| compound | symmetry | case | theory | remark | result | experimental value |
|---|---|---|---|---|---|---|
| cubic K$_{4}$SnS$_{4}$ | P$\bar{4}$3m | - | PBE | - | computed lowest direct bandgap 1.899 eV | - |
| orthorhombic LiZnIn | Pnma | - | r2SCAN | - | α$_{sol}$ (flat surface) 32 %; plasmonic FOM (−Re ε/Im ε) at 250 nm 2.42; power reflection coefficient at 250 nm 77 %; visible light transmittance of a film 10 nm thick 13 %; ΔR between polarizations at 250 nm 9 points | - |
| In2AlGaO6 | R3 | - | LDA | doubtful | direction-averaged hole mass m$_{h}$ (harmonic mean) 2.638 m_0 | - |
| trigonal GaAl$_{2}$N$_{3}$ | P3m1 | neutral interstitial Li (Li$_{\mathrm{i}}$), 24-atom simulation cell | PBE0 | - | computed energy of the lowest unoccupied state relative to the highest occupied state 0.000 eV | - |
| zinc-blende ZnS | F-43m | +1.5% biaxial strain in the (001) plane | HSE06@PBE | - | computed lowest direct bandgap 3.264 eV | unstrained ZnS (zincblende, F-43m): band gap 3.8 eV (direct) |
| trigonal ordered BSe$_{0.25}$S$_{0.75}$ | P$\bar{3}$m1 | - | r2SCAN | - | formation energy -0.4 eV atom⁻¹ | - |
| trigonal MgPb$_{2}$Zn$_{5}$Te$_{8}$ | P3m1 | - | HSE06@PBE | - | computed lowest direct bandgap 1.788 eV | - |
| tetragonal W$_{2}$RuCu | I4/mmm | - | PBEsol | - | formation energy 0.2 eV atom⁻¹ | - |
| trigonal ZrNb$_{3}$C$_{4}$ | P$\bar{3}$m1 | - | isotropic Eliashberg theory in PBEsol | - | isotropic Migdal–Eliashberg critical temperature 15.7 K | - |
| monoclinic ordered KGe$_{0.5}$Si$_{0.5}$ | C2/c | - | r2SCAN | - | volume per atom 32 Å^3/atom | - |
| tetragonal Y$_{2}$Rh$_{5}$B$_{2}$Sb | P4/mbm | - | PBEsol | - | density 9.55 g/cm3; total DOS at the Fermi energy 0.28 per eV per atom | - |
| hexagonal MgCuAs | P6$_{3}$mc | - | r2SCAN | - | density 5.52 g/cm3; cohesive energy (E$_{coh}$) 3.23 eV atom⁻¹ | - |